We ran r²SCAN on CrVO4-type thallium(III) phosphate and found that its unit cell volume (Z = 4) is 314.9 Å³. We ran r2SCAN+U on monoclinic NiPdO(PO4) [C2/c] and found that its unit cell volume (Z = 4) is 360.6 Å³. We ran r²SCAN on Ti2NbWCu2 [P4mm] and found that its unit cell volume is 90.00 Å³ and its number of formula units Z is 1. We ran r2SCAN+rVV10 on monoclinic C8H10I2 [C2/c] and found that its unit cell volume (80 atoms) is 972.8 Å³.